rhombohedral KOTl [No. 166] / r2SCAN+rVV10 / unit cell volume (hexagonal axes, 18 atoms) 405.0 Å³
tetragonal AsInO4 [No. 88] / MACE-MPA-0 (machine-learned potential) / unit cell volume (Z = 4) 272.5 Å³ / volume per atom 11.35 Å³
H2V2O5 [C2/m] / PBEsol / unit cell volume 163.1 Å³ / number of atoms in the cell 18 / volume per atom 9.060 Å³
trigonal BeCd2Se3 [No. 156] / r2SCAN+D3(BJ)-ATM / unit cell volume (Z = 2) 293.7 Å³ / volume per atom 24.48 Å³